With HISS, we obtain for Ti4MoGeSi2 [Cmmm] (remark: doubtful: it includes the strain energy of another functional's geometry) an E − E(Imm2 ordering) of -80.47 meV/atom.